Computed values

compound; symmetry; system; method; result
GdxY1−xTaO4 (x = 0.75); C2/c; statistically disordered mixed crystal; HSE06; calculated E_gap 5.7 eV
NaLi2MoF6; R-3; -; HSE06; "cell parameter a 5.318 Å; cell length c 14.91 Å; calculated density 3.366 g/cm^3; avg. NN distance r_NN 1.934 Å; shortest center-to-vertex distance in the F coordination polyhedron 1.874 Å; longest F bond length in the first coordination shell 2.408 Å"
Y5Ni2Pt; I4/mcm; -; r2SCAN; "plasma frequency ω_p 1.77 eV; RMS Fermi velocity 1.67 ×10⁵ m/s; product of electrical resistivity ρ and carrier mean free path λ 29.3 ×10⁻¹⁶ Ω m²; lowest free-carrier plasma energy 1.65 eV; ħω_p (max) 2.01 eV; best-axis ρλ 23.9 ×10⁻¹⁶ Ω m²"
C12H8CuMo3N4O11; P-1; -; r2SCAN+rVV10; "V_zz at the Cu nucleus -14.3 ×10²¹ V/m²; Cu-site field-gradient asymmetry parameter 0.36; absolute value of the nuclear quadrupole coupling constant of copper 75.9 MHz; position of the highest-frequency peak in the copper NQR spectrum 38.8 MHz"
AlTiRh2; I4/mmm; (213) surface; r2SCAN; surface energy γ 2.2 J m⁻²
TmTlSe2; R-3m; n-type carriers; r2SCAN with spin–orbit coupling; "peak thermoelectric power factor per relaxation time at 300 K 16 ×10¹⁰ W/(m K² s); peak thermoelectric power factor per relaxation time at 600 K 41 ×10¹⁰ W/(m K² s); peak thermoelectric power factor per relaxation time at 900 K 73 ×10¹⁰ W/(m K² s)"
SnCdGeO5; C2/c; -; r2SCAN with spin–orbit coupling; r2SCAN gap with SOC 2.37 eV
Ca3GeO4Cl2; Pnma; -; HSE06; "ε_∞ 2.93; refractive index 1.71; birefringence 0.010; R (below E_g) 0.069; electronic polarizability α_e 16.1 Å³ per formula unit"